compound; symmetry; case; method; remark; result
cubic TiFeIrGa; F-43m; at 600 K; r²SCAN; -; "lattice thermal conductivity 7.6 W/(m K); isotopically pure lattice thermal conductivity 7.8 W/(m K); lattice thermal conductivity in 100 nm grains 5.7 W/(m K); lattice thermal diffusivity 2.5 mm²/s; isochoric heat capacity 3.05 MJ/(m³ K); heat capacity weighted anharmonic linewidth percent of frequency 0.82"
(11-20) LiNbO3-type magnesium metastannate surface; -; against: GaN; band alignment (HSE06, as a correction to r2SCAN+rVV10); -; "barrier for electrons from GaN by HSE06 -1.70 eV; barrier for holes from GaN by HSE06 2.65 eV; limiting barrier from GaN by HSE06 -1.70 eV"
trigonal Sn3S5Se; P31m; atomically thin sheet, 2 layers; rVV10; doubtful; surface electron affinity 5.42 eV
triclinic CdBiSb; P1; -; r2SCAN+rVV10; -; "electrons per atom (filled shells, Sb 5s) 1.8; band centre from the Fermi level (filled shells, Sb 5s) -9.11 eV; electrons per atom (filled shells, Sb 5p) 3.6; band centre from the Fermi level (filled shells, Sb 5p) -2.75 eV"
rhombohedral ordered Mg0.5Cd0.5O; R-3m; -; r2SCAN+SOC; -; "valence spin splitting 0.00 meV; valence spin splitting coefficient α 0.00 eV Å; conduction spin splitting 0.00 meV; conduction spin splitting coefficient α 0.00 eV Å"
4H-silicon carbide; -; C-site Cu, site 2a at 0 0 0.19, in the growth that favours it most; r2SCAN with HSE06 band edges; further charges may be stable; formation energy with Fermi level in mid gap 5.83 eV
tetragonal LaNiRuP2; I-4m2; -; r²SCAN; -; "site moments (La) 0.03 μB; site moments (Ni) 0.27 μB; site moments (Ru) 0.17 μB"
orthorhombic Mg5Tl2; Ibam; -; r²SCAN; -; "elastic constant (C11) 74.2 GPa; elastic constant (C12) 28.9 GPa; elastic constant (C13) 31.7 GPa; elastic constant (C22) 68.2 GPa; elastic constant (C23) 31.2 GPa; elastic constant (C33) 63.8 GPa"